Computed values

Within r2SCAN+rVV10, monoclinic K2ReBr4Cl2 (C2/m) is found to have a Néel transition temperature of 10 K, a T_MF of 33 K, a Weiss temperature of -87 K, a spin wave (SW) bandwidth W_SW of 10 meV and a maximum spin-wave velocity of 8.2 km/s.
tetragonal ScCrPd6 (P4/mmm) was studied in r²SCAN, where its DOS at the Fermi level equals 0.88 per eV per atom.
orthorhombic Cs2MnP2O7 (Pnma) was studied in r2SCAN+U and HSE06, where its electronic dielectric constant equals 2.43, its ionic contribution to the dielectric constant equals 3.91, its optical refractive index equals 1.56, its birefringence Δn equals 0.015, its optical reflectivity at photon energies below E_g equals 0.048 and its electronic part of the polarisability (α_el) equals 16.9 Å³ per formula unit.
trigonal BaMg2Sb2 (P-3m1) was studied in HSE06 + spin-orbit coupling, where its Seebeck coefficient at zero doping and 600 K with 1/τ(E) ∝ DOS(E) equals 429 μV K⁻¹ and its Seebeck coefficient at zero doping and 900 K with 1/τ(E) ∝ DOS(E) equals 240 μV K⁻¹.